DFT results

- Ga3AlN3P (space group P3m1): DFT-PBEsol conventional cell volume (8 atoms) 105.6 Å³
- orthorhombic AuCaIn (space group Pnma, no. 62): DFT-r2SCAN conventional cell volume 286.8 Å³, number of formula units Z 4
- GaIn2AsSb2 (space group P3m1): PET-OMat-S (machine-learned potential) conventional cell volume (Z = 1) 192.4 Å³
- hexagonal B2GdRh3 (space group P6/mmm, no. 191): DFT-r2SCAN conventional cell volume 78.90 Å³, number of formula units Z 1
- tetragonal BePSc (space group P4/nmm, no. 129): DFT-r2SCAN conventional cell volume 81.78 Å³, number of atoms in the cell 6
- UPt4Sn (space group F-43m): MACE-MPA-0 (machine-learned potential) conventional cell volume 444.4 Å³, number of atoms in the cell 24
- orthorhombic BeTe2Zn (space group Pna2_1, no. 33): DFT-HSE06 conventional cell volume (Z = 4) 407.0 Å³, volume per atom 25.44 Å³
- monoclinic NiPdSn2Zr2 (space group Pm, no. 6): DFT-r2SCAN conventional cell volume (Z = 4) 486.0 Å³
- triclinic F5Mn2 (space group P-1, no. 2): DFT-HSE06 conventional cell volume (14 atoms) 189.8 Å³, volume per atom 13.56 Å³
- tetragonal CuHfPSi (space group P4/nmm, no. 129): DFT-r2SCAN conventional cell volume (8 atoms) 119.1 Å³
- tetragonal CuNiSn4 (space group P4/mmm, no. 123): HISS conventional cell volume 125.1 Å³, number of formula units Z 1
- InN (space group F-43m): PBEsol+D3(BJ) conventional cell volume 124.5 Å³, number of formula units Z 4